ordered Ga0.75Al0.25P (space group P-43m, No. 215), Al vacancy (V_Al), in the growth that favours it most by r2SCAN with HSE06 band edges => E_f(q = +3, E_F = E_VBM) 1.33 eV, E_f(q = +2, E_F = E_VBM) 2.13 eV, E_f(q = +1, E_F = E_VBM) 2.41 eV, E_f(q = 0, E_F = E_VBM) 3.87 eV, E_f(q = -1, E_F = E_VBM) 4.44 eV, E_f(q = -2, E_F = E_VBM) 5.53 eV
CaLu2O4 (space group Pnma), interstitial Ca, in the growth that favours it most by r2SCAN with HSE06 band edges (remark: further charges may be stable) => E_f(q = +2, E_F = E_VBM) -2.84 eV
SrS (strontium sulphide) (space group Pm-3m, No. 221), S/Sr site exchange, charge: 0 by DFT (r2SCAN) => total energy change on exchanging the positions of two nearby atoms 3.81 eV
marrite (AgPbAsS3) by DFT (r2SCAN) => Bader volume averaged over Ag sites 21.0 Å³, Bader volume averaged over Pb sites 24.9 Å³, Bader volume averaged over As sites 20.5 Å³, Bader volume averaged over S sites 25.2 Å³
Ag2 Ca1 S2 (space group P-3m1, No. 164) by DFT (r2SCAN) => average vibrational frequency of the silver atoms 71 cm^-1, average vibrational frequency of the calcium atoms 168 cm^-1, average vibrational frequency of the sulfur atoms 212 cm^-1
PbPaNS2 (space group P4/nmm) by r2SCAN+rVV10 => in-plane electron effective mass m*_ab 1.1 m_0
In3 O4 (space group R-3m, No. 166) by DFT (r2SCAN) => mass per unit volume 6.71 g cm⁻³, energy relative to the most stable decomposition products 158 meV atom⁻¹, cohesive energy per atom 4.26 eV atom⁻¹, total density of states (TDOS) at E_F 0.12 per eV per atom
ordered ZrSb0.5P0.5 (space group P6_3/mmc, No. 194) by DFT (r2SCAN) => 3p orbital population per P atom (occupied states) 3.7, mean energy of the filled phosphorus 3p states measured from the Fermi level -4.08 eV